Calculated properties

r2SCAN+U gives Sr3InCrO6 in R-3c, rhombohedral a VB1–VB2 splitting in the spin channel of the VBM of 0.00 eV.

DFT (r2SCAN) predicts that Y4Ni2Zn3 in P2/m, monoclinic has a bare Drude plasma energy of 3.56 eV, a smallest principal value of unscreened ħω_p of 2.83 eV, a lowest plasmon energy of 13.17 eV, a localized surface plasmon resonance quality factor −ε_1/ε_2 at 633 nm of 0.20, an α_s (opaque sample) of 40 % and a daylight transmission at 10 nm thickness of 30 %.

r2SCAN+rVV10 gives C12H10Cl2N4Zn in C2/c a mean Bader charge on zinc atoms of 1.21 e, a mean Bader charge on carbon atoms of 0.36 e, a mean Bader charge on nitrogen atoms of -1.36 e, a mean Bader charge on hydrogen atoms of 0.13 e and a mean Bader charge on chlorine atoms of -0.71 e.

r2SCAN+SOC gives Y2Ti2Co15 in R-3m, rhombohedral a μ₀M_spin of 1.00 T.

DFT (r2SCAN) gives CaIrSn in P4/nmm, tetragonal (at 1.5 gigapascals) a lowest optical phonon frequency at Γ (imaginary shown as negative) of 89.11 cm⁻¹.

DFT (r2SCAN) predicts that Ta2RuPt6 in C2/m has a Fermi-level density of states of 0.56 per eV per atom.

r2SCAN+rVV10 predicts that the (001) surface plane of In4Bi3 in Cmcm, orthorhombic has a work function of 4.28 eV.

r2SCAN with hybrid band edges gives GaN covered by a-Zr0.6Sn0.4O2 (remark: a learned potential made the glass; this method failed a lab check: barrier for electrons) a conduction band lineup (insulator measured from the semiconductor) of 0.27 eV.

r2SCAN shifted to the HSE06 gap+SOC gives Na2Ba2BiSb in P-6m2, hexagonal an ordinary index n_o at 589 nm (E ⊥ c) of 3.51 and a refractive index at 589 nm for light polarized along c of 3.64.

DFT (r2SCAN) gives Y3Mg4Ni4 in Immm, orthorhombic a 450 nm reflectance of 63 %, a 550 nm reflectance of 59 %, a 633 nm reflectance of 63 % and a 650 nm reflectance of 64 %.

DFT (r2SCAN) gives La10MgGa9O30 in P-1, triclinic a formation energy per atom of -2.96 eV per atom.

DFT (r2SCAN) gives Pt3Zn10 in Cm, monoclinic a mean Bader charge on platinum atoms of -1.09 e and a mean Bader charge on zinc atoms of 0.33 e.

hybrid DFT (HSE06) gives LiSc2RuO6 in P21/c, monoclinic a computed band gap E_g of 2.61 eV.

r2SCAN with HSE06 band edges predicts that Al on Si's site in orthorhombic MgSiN2 in Pna21 (remark: further charges may be stable) has a number of unpaired electrons per defect of charge 0 of 1 and a number of unpaired electrons per defect of charge -1 of 0.00.

r2SCAN+rVV10 predicts that K5US5 in C2/m, monoclinic has a S 3p-band center vs. VBM (occupied states) of -1.38 eV.

hybrid DFT (HSE06) predicts that BaAlUO5 in C2/c has a maximum magnitude of the atomic-sphere moment μ(U) of 0.87 Bohr magnetons.